First-principles data

a (010)-oriented F2 O3 Sr4 surface (C2/m, No. 12) (t_film = 7.2 Å) was studied in LDA (remark: doubtful: it includes the strain energy of another functional's geometry), where its surface energy γ equals 1.14 J/m2.